Computed values

Calculations on C40 TiSi2 (P6222) with r²SCAN with the coupling to phonons yield an electronic heat capacity coefficient γ_el (r2SCAN functional) of 3.73 mJ/(mol K²). When TiSi2 (face-centred orthorhombic, Fddd) is measured, the Sommerfeld coefficient is 3.36 mJ/(mol K²) (single crystal, low-temperature heat capacity).
With r²SCAN with the coupling to phonons, we obtain for D03 LaMg3 an electronic heat capacity coefficient γ_el (r2SCAN functional) of 5.74 mJ/(mol K²). Experimentally, LaMg3 (Fm-3m) has a Sommerfeld coefficient of 3.7 mJ/(mol K²) (specific heat).
Calculations on Nb2AlC MAX phase with r²SCAN with the coupling to phonons yield an electronic heat capacity coefficient γ_el (r2SCAN functional) of 4.94 mJ/(mol K²). Measurements on it find a Sommerfeld coefficient of 6 mJ/(mol K²) (MAX phase, low-temperature heat capacity).